We ran MACE-MPA-0 (machine-learned potential) on the zirconium molybdenum cobalt silicide ZrMoCoSi2 (I-4m2) and found that its unit cell volume is 152.4 Å³, its number of atoms in the cell is 10 and its volume per atom is 15.24 Å³.

We ran DFT-PBEsol on the cobalt platinum silicide CoPt2Si6 (P-3m1) and found that its unit cell volume (Z = 1) is 132.4 Å³ and its volume per atom is 14.71 Å³.

When the rhodium gallium sulfide RhGaS (Pmn21) is calculated with DFT-HSE06, the unit cell volume (6 atoms) is 96.39 Å³.

We ran DFT-r2SCAN on Ru3TiSr5BaSbO18 (R3) and found that its unit cell volume (hexagonal axes) is 1118 Å³ and its number of atoms in the cell is 87.